1. wurtzite gallium nitride, Beᵢ–Fe_Ga pair: DFT-HSE06 total magnetic moment in charge state +2 5 μ_B, total magnetic moment in charge state +1 4 μ_B, total magnetic moment in charge state 0 3 μ_B
2. AsSeCl (P3m1): DFT (LDA) formation energy -0.5 eV per atom